1. BaZnBiH (P3m1): LAK calculated minimum direct band gap 0.514 eV
2. Sr2AuP (R3m): PBEsol+D3(BJ) calculated minimum direct band gap 0.381 eV
3. thoreaulite (Ta2SnO6), -1.5% equibiaxial strain in (010): AM05 calculated minimum direct band gap 2.149 eV
4. BaHOI (P63mc): LAK calculated minimum direct band gap 4.234 eV
5. MgWS4 (P2/c): r2SCANh (remark: doubtful) calculated minimum direct band gap 0.553 eV
6. In2Al2P3Sb (Cm): hybrid DFT (HSE06) calculated minimum direct band gap 1.405 eV
7. CdSnO2 (Pmn2_1), ε_[010] = +0.75%, uniaxial: HSE06@PBE calculated minimum direct band gap 1.617 eV
8. chloranil (C6Cl4O2), at 3 GPa: DD-PBE0 calculated minimum direct band gap 3.140 eV
9. FrAg3S2 (P-3m1): DD-RSH-CAM+SOC calculated minimum direct band gap 4.143 eV
10. In2VAsO8 (I-4): hybrid DFT (HSE06) calculated minimum direct band gap 3.972 eV, median optical excitation energy 8.562 eV
11. ordered MgHf0.5Ti0.5O3 (R3), ε_[0001] = +1.5%, uniaxial: DFT (r2SCAN) calculated minimum direct band gap 4.178 eV
12. Be2Mg3Se2Te3 (R3m), -1% equibiaxial strain in (0001): r2SCAN+rVV10 calculated minimum direct band gap 1.848 eV
13. elpasolite Cs2KAlF6 (Fm-3m): DFT (LDA) calculated minimum direct band gap 6.702 eV
14. ordered CaZn2S2.5Te0.5 (P3): hybrid DFT (HSE06) calculated minimum direct band gap 2.950 eV
15. C5N4 (R3c), +2% equibiaxial strain in (11-20): PBEsol+D3(BJ) calculated minimum direct band gap 6.042 eV
16. MgB2GeN4 (I-42m), -2.4% uniaxial strain along [100]: GW (G₀W₀@HSE06) calculated minimum direct band gap 4.886 eV
17. AuAsTe(100) slab (C2/m), thickness t = 5.7 Å: hybrid DFT (HSE06) calculated minimum direct band gap 1.715 eV
18. Cd4Zn2Se2Te3S (P1), biaxially strained by +2% in the (100) plane, cell otherwise fixed: hybrid DFT (HSE06) calculated minimum direct band gap 1.530 eV, strain-induced change in total energy 7.954 meV/atom, ⟨σ_∥⟩ (tension positive) 2.084 GPa
19. Ge3S5Se (Cm), +2% equibiaxial strain in (001): r2SCAN+rVV10 calculated minimum direct band gap 0.529 eV
20. CsCuGeF6 (P312): hybrid DFT (HSE06) calculated minimum direct band gap 3.165 eV
21. ordered Ta1.5Nb0.5O3 (P-1), ε_[100] = +2.4%, uniaxial: TPSS calculated minimum direct band gap 0.633 eV
22. tetragonal PbTiO3 (P4mm), +1.5% shear strain between [001] and [100]: rMS-RPBEl calculated minimum direct band gap 3.022 eV
23. LiSb3O4Br2 (Amm2), +1% biaxial strain in the (100) plane: DFT (PBEsol) calculated minimum direct band gap 2.402 eV
24. WMo2S5Te (Cm): HISS calculated minimum direct band gap 2.063 eV